crystal; space group; method; result
AlBiS₂; P2/c, no. 13; PET-OMat-S (machine-learned potential); unit cell volume (Z = 2) 179.1 Å³
CClN; Pmmn, no. 59; r2SCAN+D3(BJ); unit cell volume (6 atoms) 117.5 Å³